{"formula": "Cr4Fe8Al3Ga", "sg": "P-43m, #215", "xc": "PBEsol", "remark": "doubtful", "cell volume [Å³]": 184.8, "number of formula units Z": 1}
{"formula": "AcSnGe", "sg": "Cmcm, #63", "xc": "r2SCAN", "cell volume [Å³]": 360.1, "number of formula units Z": 4, "volume per atom [Å³]": 30.01}
{"formula": "Tl2MgH4", "sg": "I4/mmm, #139", "xc": "r2SCAN", "cell volume (14 atoms) [Å³]": 215.4}
{"formula": "Tl2CeUS4", "sg": "P2/m, #10", "xc": "r²SCAN+rVV10", "cell volume [Å³]": 221.1, "number of formula units Z": 1}
{"formula": "Pb3Os2O8", "sg": "P2, #3", "xc": "r2SCAN", "cell volume [Å³]": 577.6, "number of atoms in the cell": 39}
{"formula": "Ba5Bi2OTe", "sg": "P4/mmm", "xc": "PBEsol", "cell volume (9 atoms) [Å³]": 340.8, "volume per atom [Å³]": 37.87}
{"formula": "Ca2SeTe", "sg": "P-6m2, #187", "xc": "LDA", "cell volume [Å³]": 134.6, "number of formula units Z": 1}
{"formula": "PtIn3", "sg": "Cmcm, #63", "xc": "r2SCAN", "cell volume (Z = 4) [Å³]": 345.0, "volume per atom [Å³]": 21.56}
{"formula": "C16H14O5", "sg": "P21", "xc": "r²SCAN+rVV10", "cell volume [Å³]": 680.4, "number of formula units Z": 2}
{"formula": "La2GeCl2", "sg": "R-3m, #166", "xc": "vdW-DF-C09", "cell volume (hexagonal axes) [Å³]": 442.5, "number of formula units Z": 3}
{"formula": "Sb2S3", "sg": "P21/c, #14", "xc": "r²SCAN+D3(BJ)", "cell volume (20 atoms) [Å³]": 521.3}
{"formula": "Bi4SiTe7", "sg": "P-3m1, #164", "xc": "r²SCAN+rVV10", "cell volume [Å³]": 399.0, "number of formula units Z": 1, "volume per atom [Å³]": 33.25}